{"formula": "MgMoO3", "sg": "Cc", "xc": "r2SCAN+U", "lead of the best altermagnetic order over the best other [meV per magnetic atom]": -23.9}